Computed values

With DFT (r2SCAN), we obtain for Cu3BiS3 in R3m a unit cell volume (hexagonal axes) of 387.0 Å³ and a number of atoms in the cell of 21.